Simulation summary

AgAuAs2Te2 [P-1, triclinic] was studied in r²SCAN+rVV10, where its volume of the unit cell equals 304.9 Å³ and its number of atoms in the cell equals 12.